Crystal; Space group; Case; Functional; Remark; Result; observed
SiGe (3.125% Ge)/SiGe (31.25% Ge) heterojunction (substrate: Si(001)); -; -; HSE06 + SOC; -; "CBO (second layer − the first layer) 0.092 eV; VBO (first layer − the second layer) -0.294 eV; calculated band gap Eg of the first layer 1.097 eV; calculated band gap Eg of the second layer 0.896 eV"; -
La2Ru2CP2; No. 12; -; r2SCAN; -; "plasma energy 3.13 eV; rms band velocity at the Fermi level 3.67 ×10⁵ m/s; bulk resistivity × electron mean free path 19.6 ×10⁻¹⁶ Ω m²; minimum plasma frequency 2.41 eV; largest intraband plasma frequency 3.60 eV; best-axis ρλ 15.1 ×10⁻¹⁶ Ω m²"; -
La3Al15Zr5O37; No. 9; -; PBEsol; doubtful: the cell isn't fully relaxed; mean atomic volume 11.0 Å3/atom; -
(100) PbAl2O4 surface; No. 40; top layer AlO, then O, from the bulk band edges; r2SCAN; -; E_vac − E_CBM 2.74 eV; -
C10H14N4O4S; No. 43; -; r2SCAN+rVV10; -; "elastic tensor component C11 27.2 GPa; elastic tensor component C12 8.4 GPa; elastic tensor component C13 16.5 GPa; elastic tensor component C22 34.0 GPa; elastic tensor component C23 18.1 GPa; elastic tensor component C33 32.5 GPa"; -
MnSc2Se4; No. 12; -; r2SCAN; -; "Mn RMS displacement per axis at 298 K 0.113 angstrom; Sc RMS displacement per axis at 298 K 0.092 angstrom; Se RMS displacement per axis at 298 K 0.088 angstrom"; -
fresnoite-type (NH4)2V3O8; -; -; r2SCAN+U+rVV10; has imaginary modes; "lowest phonon frequency ω_min (imaginary shown as negative) -242 cm^-1; phonon cut-off frequency ν_max 3461 cm^-1; highest zone-centre LO frequency 3461 cm^-1"; -
Li3CuAl2O6; No. 12; -; r2SCAN shifted to the HSE06 gap; -; "refractive index n for 589 nm light polarised normal to (001) 1.94; index of refraction along b at a wavelength of 589 nm 2.15; refractive index at 589 nm for light polarized along a 2.16"; -
Ca2LaCu2GaO7; P1; -; r2SCAN; -; "distance to the convex hull 39 meV per atom; crystal binding energy relative to isolated atoms 5.32 eV atom⁻¹; density 5.31 g cm⁻³"; -
Ra2USe4; No. 55; -; r2SCAN+rVV10; -; formation energy per atom -1.97 eV atom⁻¹; -
YAg3Sc2S6; No. 12; -; HSE06; -; "electronic contribution to the dielectric constant 6.28; refractive index n 2.51; double refraction 0.150; reflectance in the transparent region below the gap 0.184; electronic polarisability 39.5 Å³ per formula unit"; -
Au4ZnGa; No. 36; -; r2SCAN; -; "mean Bader atomic volume of gold 20.0 Å³; mean Bader atomic volume of zinc 11.3 Å³; mean Bader atomic volume of gallium 13.3 Å³"; -
MnFe5PtCo; No. 38; under 2.5 GPa; WC; -; "DOS within ~0.2 eV of EF 0.895 states/eV per atom; spin polarization near the Fermi level 9.89 %; max. atomic spin moment ms 2.686 μB"; -
Au2Zn; C2/m; -; r2SCAN; -; mean atomic volume 16.3 Å3/atom; -
HgCdTe2; No. 8; n-type carriers; HSE06 + SOC; -; "largest ratio of power factor to scattering time at 300 K 0.80 ×10¹⁰ W/(m K² s); largest ratio of power factor to scattering time at 600 K 2.3 ×10¹⁰ W/(m K² s); largest ratio of power factor to scattering time at 900 K 4.2 ×10¹⁰ W/(m K² s)"; -
Li3Ti4O8; No. 25; -; r2SCAN; -; "density 4.10 g cm⁻³; decomposition energy (negative if stable) 18 meV per atom; crystal binding energy relative to isolated atoms 6.04 eV atom⁻¹; total density of states (TDOS) at EF 0.20 per eV per atom"; -
ZrNbCu2Ge4; No. 99; -; r2SCAN; -; "plasma energy 3.21 eV; rms band velocity at the Fermi level 5.87 ×10⁵ m/s; bulk resistivity × electron mean free path 29.1 ×10⁻¹⁶ Ω m²; minimum plasma frequency 1.76 eV; largest intraband plasma frequency 3.73 eV; best-axis ρλ 22.0 ×10⁻¹⁶ Ω m²"; -
CdCl2-type MgCl2; -; -; HSE06; -; calculated bandgap energy 7.01 eV; band gap = 9.2 eV
CoB; No. 62; helium interstitial; r2SCAN; -; "E_bind (single He interstitial) -6.60 eV; ΔV_rel(He_i) 8.8 Å³; change in total magnetic moment of the cell on adding one He atom 0.23 μB"; -
HfSiO4; I41/amd; F on O's site next to a vacancy of Hf; r2SCAN; -; "lowest energy found relative to the nearest-neighbour configuration for defects 4.04 Å apart in charge state -3 1.51 eV; lowest energy found relative to the nearest-neighbour configuration for defects 4.24 Å apart in charge state -3 1.10 eV; lowest energy found relative to the nearest-neighbour configuration for defects 4.35 Å apart in charge state -3 1.28 eV; lowest energy found relative to the nearest-neighbour configuration for defects 4.53 Å apart in charge state -3 1.13 eV; lowest energy found relative to the nearest-neighbour configuration for defects 4.89 Å apart in charge state -3 1.25 eV"; -
Pa-3 CoS2(100)/I-4 Cu2ZnSnSe4(100) interface; -; -; r2SCAN+rVV10; this method failed a lab check: work of separation; ideal work of separation (W_sep) 0.626 J/m²; -
SnGeO3; Cmcm; -; r2SCAN; -; mean atomic volume 13.0 Å3/atom; -
CaMgZnGa2; No. 119; -; r2SCAN; -; "plasma energy 5.48 eV; rms band velocity at the Fermi level 7.26 ×10⁵ m/s; bulk resistivity × electron mean free path 13.0 ×10⁻¹⁶ Ω m²; minimum plasma frequency 5.44 eV; largest intraband plasma frequency 5.50 eV; best-axis ρλ 12.4 ×10⁻¹⁶ Ω m²"; -
In2Se5; No. 15; -; HSE06; -; calculated bandgap energy 1.84 eV; -